When hexagonal As<sub>3</sub>Ti<sub>3</sub>V<sub>2</sub> (P6<sub>3</sub>/mcm, #193) is calculated with r²SCAN + spin-orbit coupling, the orbital moments (spins along c, Ti) is -0.001 μB and the orbital moments (spins along a, Ti) is -0.007 μB.